Computed values

baddeleyite-type hafnium(IV) oxide, In–Ca defect pair (In$_{Hf}$–Ca$_{Hf}$) by DFT (r2SCAN) (remark: the host may rearrange around Ca_Hf–In_Hf(-1)) => metastable transition level above valence band (-1/-2) 1.13 eV